Computed values

compound  symmetry  functional  result
hcp yttrium  P63/mmc  CHGNet 0.3.0 (machine-learned potential)  cell volume (2 atoms) 65.82 Å³
PtZn2Cu  Cmmm  PET-OMat-S (machine-learned potential)  cell volume (Z = 2) 111.7 Å³
intermetallic Ba2Sr2Ga3  C2/m  DFT (r2SCAN)  cell volume (14 atoms) 506.4 Å³
Al4P3Sb  R3m  GFN1-xTB (tight binding)  cell volume (hexagonal axes) 532.4 Å³; number of formula units Z 3; volume per atom 22.18 Å³
BrF2RbTl2  P21/m  r2SCAN+rVV10  cell volume (Z = 2) 320.8 Å³
ordered Hg0.5Zn0.5Se  I-42d  r2SCAN+rVV10  cell volume 406.7 Å³; number of atoms in the cell 16
Li2Br3  R-3c  WC  cell volume (hexagonal axes) 683.6 Å³; number of atoms in the cell 30
MgBe4CdAs4  R3m  hybrid DFT (HSE06)  cell volume (hexagonal axes) 512.4 Å³; number of atoms in the cell 30
intermetallic Lu2Ru2Sn  C2/c  DFT (r2SCAN)  cell volume 410.4 Å³; number of formula units Z 4
magnesium zinc oxide Mg4ZnO5  R-3m  PET-MAD-S 1.6 (machine-learned potential)  cell volume (hexagonal axes) 281.5 Å³; number of formula units Z 3; volume per atom 9.384 Å³
manganese iron silicide Mn3Fe2Si3  P63/mcm  DFT (r2SCAN)  cell volume 194.9 Å³; number of atoms in the cell 16
indium gallium aluminum antimonide InGa4Al2Sb7  R3m  PET-OMAD-S (machine-learned potential)  cell volume (hexagonal axes, Z = 3) 1241 Å³
barium palladium sulfide BaPd2S4  P21/m  DFT (r2SCAN)  cell volume 314.4 Å³; number of atoms in the cell 14
intermetallic Nb2VMo  C2  SOGGA  cell volume (8 atoms) 125.9 Å³
Ni2STe  P-4m2  SCAN  cell volume (4 atoms) 72.52 Å³
L10 RhV  -  WC  cell volume 26.54 Å³; number of formula units Z 1
copper gold telluride CuAu3Te4  C2/m  r2SCAN+rVV10  cell volume (16 atoms) 374.7 Å³; volume per atom 23.42 Å³
α-gallium germanium telluride  -  SevenNet-0+D3(BJ) (machine-learned potential)  cell volume (hexagonal axes, Z = 6) 506.2 Å³
LiCd2BrCl4  Cm  r2SCAN+D4  cell volume (Z = 2) 385.3 Å³
rubidium chromium iodide RbCrI3  P63/mmc  DFT (PBE)  cell volume 394.2 Å³; number of formula units Z 2
AsIn6P4Sb  Cm  PET-MAD-S 1.6+D3(BJ) (machine-learned potential)  cell volume (Z = 2) 650.8 Å³; volume per atom 27.12 Å³
Cs2Hg2CdTe3S  C2/m  DFT (r2SCAN)  cell volume 1364 Å³; number of formula units Z 4
strontium platinum germanide SrPtGe3  I4mm  r2SCAN+rVV10  cell volume 203.3 Å³; number of formula units Z 2; volume per atom 20.33 Å³
BrCoS  Pmmn  rev-vdW-DF2  cell volume (Z = 2) 116.8 Å³